First-principles data

HSE06 predicts that LiCaCO3F (P-6m2) has a cell volume V of 92.00 Å³, a number of atoms in the cell of 7 and a volume per atom of 13.14 Å³. PET-OMat-S (machine-learned potential) predicts that AsTe2 (P-3m1) has a unit-cell volume of 84.98 Å³ and a number of atoms in the cell of 3. PBEsol predicts that CdZnTe2 (P3m1) has a unit cell volume of 497.1 Å³ and a number of formula units Z of 4. PBEsol predicts that LiIrIn2 (Fm-3m) has a unit-cell volume of 267.9 Å³ and a number of atoms in the cell of 16. r2SCAN gives Hf2ZrS (Cmcm) a unit cell volume of 304.0 Å³ and a number of formula units Z of 4. rev-vdW-DF2 gives MgYCu2Ga2 (P-3m1) a volume of the unit cell (Z = 1) of 104.4 Å³. r2SCAN gives Re9Al8Si10 (P4/nmm) a volume of the conventional unit cell of 724.7 Å³, a number of atoms in the cell of 54 and a volume per atom of 13.42 Å³. r2SCAN+rVV10 gives osmium(III) iodide (Pmmn) a unit cell volume of 533.4 Å³ and a number of atoms in the cell of 16. PBEsol predicts that Hf2Mo3N5 (I4/mmm) has a unit cell volume of 210.9 Å³ and a number of atoms in the cell of 20. PBEsol predicts that WMoSi4 (Cmmm) has a cell volume V of 159.8 Å³, a number of formula units Z of 2 and a volume per atom of 13.32 Å³. PBEsol gives Au2InGaO4 (Pnnm) a cell volume V of 211.5 Å³ and a number of formula units Z of 2. r2SCAN predicts that TlLuTe2 (R-3m) has a unit cell volume (hexagonal axes, Z = 3) of 405.7 Å³ and a volume per atom of 33.81 Å³. PBE gives wurtzite aluminum monophosphide (P63mc) a conventional cell volume (4 atoms) of 83.71 Å³ and a volume per atom of 20.93 Å³. PBEsol gives SnHf3C2Ge2 (Pmm2) a volume of the unit cell (Z = 1) of 164.3 Å³. r2SCAN predicts that LaPdAuSn2 (P21/m) has a cell volume V (Z = 2) of 234.4 Å³. GFN1-xTB (tight binding) gives B4PN3 (Cm) a cell volume (Z = 2) of 118.8 Å³ and a volume per atom of 7.425 Å³.